First-principles data

1. MnNi$_2$Pd$_6$ in C2/m, no. 12: DFT-r2SCAN μ_Mn 4.02 Bohr magnetons, μ_Ni 1.11 Bohr magnetons
2. Ag$_{24}$BiPd$_{11}$ in Cm, no. 8: DFT-r2SCAN ρ 10.95 g/cm³, E$_{hull}$ (compound itself excluded from the hull) 34 meV/atom, cohesive energy E$_c$ 3.29 eV atom⁻¹, DOS at the Fermi level 0.27 per eV per atom
3. Hf$_2$Pt$_9$Ti in P4/mmm, no. 123: DFT-r2SCAN 5d-projected electron count per Hf site in the occupied bands 2.9, centre of gravity of the occupied Hf 5d states with respect to the Fermi energy -4.59 eV, 3d-projected electron count per Ti site in the occupied bands 2.7, centre of gravity of the occupied Ti 3d states with respect to the Fermi energy -3.66 eV, 5d-projected electron count per Pt site in the occupied bands 8.9, centre of gravity of the occupied Pt 5d states with respect to the Fermi energy -4.30 eV
4. KNbO$_3$/LaGa$_x$Sc$_{1-x}$O$_3$ (x = 0.25) heterojunction, strained to LaScO$_3$ (001): a dielectric-dependent hybrid + SOC (remark: this method failed a lab check: barrier for electrons) conduction band offset (second layer relative to the first layer) 3.30 eV
5. MgO in Fm-3m, Li on Mg's site next to Ti on Mg's site: DFT-HSE06 E$_b$ ((Li$_\text{Mg}$-Ti$_\text{Mg}$)$^{•}$ formed from Li$_\text{Mg}$′ + Ti$_\text{Mg}^{••}$, positive = bound) 0.99 eV, E$_b$ ((Li$_\text{Mg}$-Ti$_\text{Mg}$)$^{×}$ formed from Li$_\text{Mg}$′ + Ti$_\text{Mg}^{•}$, positive = bound) 0.54 eV, E$_b$ ((Li$_\text{Mg}$-Ti$_\text{Mg}$)′ formed from Li$_\text{Mg}$′ + Ti$_\text{Mg}^{×}$, positive = bound) 0.08 eV
6. As$_4$Ga$_2$Sr$_3$ in C2/c, no. 15, T = 600 K: r2SCAN+rVV10 ω at 50% κ$_{ph}$ accumulation 36 cm^-1, ω at 90% κ$_{ph}$ accumulation 106 cm^-1
7. alpha-dicobalt silicide: DFT-r2SCAN vibrational free energy F$_{vib}$ at T = 50 K 48 meV/atom, vibrational free energy F$_{vib}$ at T = 100 K 47 meV/atom, vibrational free energy F$_{vib}$ at T = 200 K 36 meV/atom, vibrational free energy F$_{vib}$ at T = 298 K 17 meV/atom, vibrational free energy F$_{vib}$ at T = 600 K -83 meV/atom, vibrational free energy F$_{vib}$ at T = 1000 K -273 meV/atom
8. As$_3$CaFe$_5$ in P2$_1$/m, no. 11: DFT-r2SCAN (remark: metallic, and in good metals electrons carry most of the heat) bulk-to-shear modulus ratio 1.86, longitudinal speed of sound 5.19 km/s, transverse sound velocity 2.91 km/s, Debye velocity 3.24 km/s, Debye temperature T$_D$ 389 K, lower limit of lattice thermal conductivity 1.0 W/m-K
9. a-SiO$_2$/mostly crystalline HfO$_2$ interface with a 75/25 Ra/Ta mixed-oxide layer: DFT-r2SCAN (remark: a learned potential made the glass) ΔV$_{th}$ -0.951 V, increase in total thickness (Δd) 3.650 Å, energy per cation relative to the crystalline oxide -1.157 eV
10. NbRhGe in Pnma: DFT-r2SCAN colour parameter L* 79, CIELAB a* 1, CIE b* 3, colour coordinate C* (CIELAB) 3
11. URuSn in P-62m: DFT-r2SCAN computed bandgap energy 0.00 eV; vs expt.: band gap 0 eV (ZrNiAl type, a metal, no gap)
12. rock-salt lead telluride: DFT-r2SCAN r2SCAN high-frequency relative permittivity 22.72; vs expt.: electronic permittivity 33 (300 K)